Computed values

r²SCAN, with independent particles gives tetragonal BaIr4Si4 [I4/m, tetragonal] (gap: HSE06) an absorber thickness for OD = 3 at λ = 193 nm of 60 nm, a refractive index n of the film at 193 nm of 1.97 and a film extinction coefficient at 193 nm of 1.76.